Calculated properties

* Nb2BSb [P63/mmc]: DFT-r2SCAN Nb 4d PDOS per atom integrated over occupied states 4.2, occupied Nb 4d band center relative to the Fermi level -2.80 eV, B 2p PDOS per atom integrated over occupied states 2.5, occupied B 2p band center relative to the Fermi level -2.97 eV, Sb 5s PDOS per atom integrated over occupied states 1.5, occupied Sb 5s band center relative to the Fermi level -10.07 eV
* ZrAsS [Immm], neutral S vacancy: r2SCAN+rVV10 M_tot(with vacancy) − M_tot(pristine) 0.00 Bohr magnetons
* ZnMo2O4 [Pmma, #51]: r2SCAN+U mean atomic volume 12.1 Å³/atom
* Zr3Co2 [Immm, #71]: DFT-r2SCAN mean atomic volume 17.5 Å³/atom